DFT results

| crystal | symmetry | system | theory | remark | result | experiment |
|---|---|---|---|---|---|---|
| SrCu3O4 | Cmmm | - | WC | doubtful: it includes the strain energy of another functional's geometry | formation enthalpy -1.15 eV/atom | - |
| Cs3La2YO6 | C2/m | - | r2SCAN | - | V/N 20.3 Å³ per atom | - |
| Ni3Al | I4/mmm | - | optB86b-vdW | - | calculated bandgap 0.00 eV | Ni3Al (phase not stated): band gap = 0 eV (metallic, no gap) |
| C6H6BIO2 | P-1 | - | r²SCAN+rVV10 | - | energy above the ground-state hull 198 meV atom⁻¹; cohesive energy per atom 5.02 eV/atom; crystallographic density D_x 2.22 g/cm3; formation energy with SOC -0.411 eV/atom | - |
| Hf4NSe5 | C2/m | - | r2SCAN | - | second-order elastic constant C44 50.6 GPa; second-order elastic constant C55 43.2 GPa; second-order elastic constant C66 52.4 GPa; second-order elastic constant C15 -1.2 GPa; second-order elastic constant C25 -6.3 GPa; second-order elastic constant C35 -10.3 GPa | - |
| MgAg2Sn | P4/mmm | - | PBEsol | - | formation enthalpy -0.15 eV/atom | - |
| FeCo2Ge2 | Pmma | - | r2SCAN | - | density of electronic states at ε_F 0.71 per eV per atom | - |
| Sc5MgIn2 | Amm2 | - | r2SCAN | - | bulk modulus B_0 64 GPa | - |
| Tl2Mg2Mo3O12 | P213 | - | r2SCAN | - | mean Bader effective charge Q_B of Tl 0.84 e; mean Bader effective charge Q_B of Mg 1.78 e; mean Bader effective charge Q_B of Mo 2.72 e; mean Bader effective charge Q_B of O -1.12 e | - |
| BaV4O6 | P4/mmm | - | LDA | doubtful: it includes the strain energy of another functional's geometry | formation enthalpy -2.74 eV/atom | - |
| TbY3Al8 | R3m | - | r2SCAN | - | formation enthalpy -0.58 eV/atom | - |
| MnPSe4 | C2/m | - | r²SCAN+rVV10 | - | shortest Mn–Se bond length 2.44 Å; shortest P–Se bond length 2.46 Å | - |
| Sm5Tb3N8 | R-3m | - | r2SCAN | - | in-plane electron effective mass m*_ab 0.15 m_0; conduction-band effective mass along c 0.16 m_0 | - |
| Zr2CoSi2 | C2/m | -1% axial strain in the [100] direction | r2SCAN | - | calculated bandgap 0.00 eV | - |
| Na3NdY2S6 | C2/m | - | r2SCAN | - | formation enthalpy -2.12 eV/atom | - |
| TiAuSi | Pnma | - | r2SCAN | - | mean Bader effective charge Q_B of Ti 1.39 e; mean Bader effective charge Q_B of Au -1.35 e; mean Bader effective charge Q_B of Si -0.04 e | - |